Simulation summary

* Sr₄SiN₄ (P1̄, #2): r2SCAN total magnetic moment 0.00 μB per formula unit
* cesium lithium scandium chloride (Cs₃LiSc₂Cl₉) (P3̄m1, #164): r2SCAN+rVV10 magnetic moment per formula unit 1.00 μB
* strontium zinc iridium oxide (Sr₂ZnIrO₆) (P2₁/c, #14): r2SCAN total spin moment 0.00 μB/formula unit
* nickel osmium antimonide (NiOsSb₄) (P2₁, #4): r2SCAN total spin moment per formula unit 0.00 μB